formula; symmetry; functional; unit-cell volume (Z = 2) [Å³]
Mg6Te5Se; C2/m, monoclinic; r²SCAN; 608.2